Li3Mn3Sn2 [P-3m1, #164]; r2SCAN; formation energy from the elements: -0.21 eV per atom
URuB4 [Cmmm, #65]; BEEF-vdW (remark: doubtful: it includes the strain energy of another functional's geometry); formation energy from the elements: -0.56 eV per atom
ScInSnCl6 [P312, #149]; r2SCAN+rVV10; formation energy from the elements: -1.71 eV per atom
CaHg2F6 [P-31m, #162]; r2SCAN; formation energy from the elements: -2.41 eV per atom
6H-RbMgH3; r2SCAN; formation energy from the elements: -0.34 eV per atom
WP2Se7 [C2]; r2SCAN+rVV10; formation energy from the elements: -0.18 eV per atom
Ba2PdNiSb2 [P-6m2, #187]; PBEsol; formation energy from the elements: -0.75 eV per atom
La4Zn3Sn [R-3m]; r2SCAN; formation energy from the elements: -0.46 eV per atom
Sn7S3SeTe3 [R3m, #160]; SevenNet-0 (machine-learned potential); formation energy from the elements: -0.37 eV per atom
YCm4N5 [I4/m, #87]; r2SCAN; formation energy from the elements: -1.64 eV per atom
BiMgF5 [C2/c, #15]; r2SCAN; formation energy from the elements: -3.08 eV per atom
Ti4ReSe8 [C2/m]; SOGGA (remark: doubtful: it includes the strain energy of another functional's geometry); formation energy from the elements: -0.97 eV per atom
YAu3O3 [I4132]; r2SCAN; formation energy from the elements: -1.18 eV per atom
Ba2Zn7F18 [P-1, #2]; r2SCAN; formation energy from the elements: -2.97 eV per atom
TiPt2Cd [Pmma]; r2SCAN; formation energy from the elements: -0.71 eV per atom
PdSiTe3 [C2/m, #12]; r2SCAN+rVV10; formation energy from the elements: -0.18 eV per atom
Rh2TeSeBr2 [Cm]; r2SCAN+rVV10; formation energy from the elements: -0.54 eV per atom
In16SnSe7S16 [Cmm2, #35]; HSEsol; formation energy from the elements: -0.59 eV per atom
NaGaCl3Br [Cm], Cm order with 44% unlike pairs; PBEsol; formation energy from the elements: -1.37 eV per atom
Mg2ZnHgSe4 [Cm, #8]; PBEsol; formation energy from the elements: -0.81 eV per atom
PdPt3Si4 [Pm]; MACE-MPA-0 (machine-learned potential); formation energy from the elements: -0.66 eV per atom
Nb2Co3NiSi6 [R3m]; mBEEF (remark: doubtful: it includes the strain energy of another functional's geometry); formation energy from the elements: -0.29 eV per atom
OsS2 [Pnnm, #58]; r2SCAN+rVV10; formation energy from the elements: -0.49 eV per atom [observed: OsS2 (Pa-3): formation enthalpy = -34.9 kcal/mol (298 K)]
Zn2Mo3O8 [P63mc, #186]; vdW-DF-cx; formation energy from the elements: -1.91 eV per atom